r2SCAN run on Ba2MgAl3Sn4 in P-4m2 finished: conventional cell volume = 279.7 Å³, number of formula units Z = 1
r²SCAN+U run on MnSn(PO4)2 in P21/m finished: conventional cell volume (24 atoms) = 296.4 Å³
PBE run on TiVSi4 in F222 finished: conventional cell volume (24 atoms) = 322.6 Å³
r2SCAN run on HfZrN2 in P-3m1, trigonal finished: conventional cell volume (8 atoms) = 94.29 Å³
r2SCAN run on ScZr3Pd8Pt4 in I4/mmm finished: conventional cell volume = 513.0 Å³, number of formula units Z = 2
MACE-MPA-0 (machine-learned potential) run on LiCoAl2 in Fm-3m finished: conventional cell volume (Z = 4) = 198.8 Å³, volume per atom = 12.42 Å³
rev-vdW-DF2 run on PtSO in R3m finished: conventional cell volume (hexagonal axes) = 153.7 Å³, number of atoms in the cell = 9
r2SCAN run on Ta2Pd9Ag in I4/mmm, tetragonal finished: conventional cell volume = 367.4 Å³, number of formula units Z = 2
EAM (force field) run on Fe2Co2Ni3 in I4mm, tetragonal finished: conventional cell volume (Z = 2) = 156.4 Å³
r2SCAN run on rock-salt YTe in Fm-3m finished: conventional cell volume (8 atoms) = 234.4 Å³
PBE run on Co2CrCl7 in Cmcm, orthorhombic finished: conventional cell volume (Z = 4) = 1052 Å³
r²SCAN+D3(BJ)-ATM run on HgZn3STe3 in R3m, rhombohedral finished: conventional cell volume (hexagonal axes) = 658.8 Å³, number of formula units Z = 3
PET-OMat-S+D3(BJ) (machine-learned potential) run on Bi2Se2Te in C2/m finished: conventional cell volume = 301.4 Å³, number of atoms in the cell = 10
r²SCAN+rVV10 run on Sb2O2(CO3) in Cc finished: conventional cell volume (32 atoms) = 473.6 Å³, volume per atom = 14.80 Å³
PBEsol run on Al2Se3 in R3, rhombohedral finished: conventional cell volume (hexagonal axes, Z = 6) = 729.9 Å³
PBEsol run on V2Zn5Fe in C222 (remark: doubtful: two programs disagree under PBEsol) finished: conventional cell volume = 208.1 Å³, number of formula units Z = 2, volume per atom = 13.01 Å³